Within MACE-MPA-0 (machine-learned potential), Hf5MoCu2 [I4/mmm, No. 139] is found to have a unit cell volume of 302.2 Å³, a number of formula units Z of 2 and a volume per atom of 18.89 Å³. cuprite Cu2O was studied in PBEsol, where its unit cell volume equals 75.79 Å³ and its number of formula units Z equals 2. Within MACE-MPA-0+D3(BJ) (machine-learned potential), BaSrTe2O6 [R-3, No. 148] is found to have a unit cell volume (hexagonal axes) of 586.4 Å³, a number of formula units Z of 3 and a volume per atom of 19.55 Å³. Heusler Mn2VGa [Fm-3m, No. 225] was studied in PBE+D3, where its unit cell volume (16 atoms) equals 190.4 Å³ and its volume per atom equals 11.90 Å³.